crystal  symmetry  functional  spin contribution to the total magnetic moment with SOC [μB per formula unit]
TaNi₁₄Zn  P4/mmm  r2SCAN  6.94
La3NiSn2  Pnma  r2SCAN  0.95
Sr6Bi2PS  P21/c  r²SCAN+rVV10  0.97
La₃CSb  P6₃/mmc  r²SCAN+rVV10  0.92